Computed values

- NaNbO2 in P63/mmc: r2SCAN position of the strongest infrared absorption band 451 cm^-1, infrared intensity I_IR of the strongest IR-active phonon 1027 km/mol, sum of IR intensities 1423 km/mol, maximum polar LO phonon wavenumber 704 cm^-1